DFT results

According to isotropic Eliashberg theory in PBEsol, Al2ReMoGe2 in No. 99 has an isotropic Eliashberg Tc of 0.0 K.

At the isotropic Eliashberg theory in PBEsol level, PdPt3 in Pm-3m shows an isotropic Eliashberg Tc of 0.3 K.

According to isotropic Eliashberg theory in PBEsol, Al2ZnLi in No. 123 has an isotropic Eliashberg Tc of 0.3 K.

At the isotropic Eliashberg theory in PBEsol level, cubic Laves phase Pd2Ca shows an isotropic Eliashberg Tc of 0.0 K.